DFT results

compound; space group; functional; average volume per atom [Å3/atom]
CdZnSe2; Cm; Stillinger-Weber (force field); 25.1
ThBe2Sn2; P-3m1, no. 164; r²SCAN; 21.5